First-principles data

Calculations on BaSrMgWO6 (F-43m) with GGA-PBEsol yield a theoretical band gap of 2.90 eV.
With DFT-LDA, we obtain for LaScTa2O8 (No. 5) (-3% biaxial strain in the (100) plane) a theoretical band gap of 3.59 eV.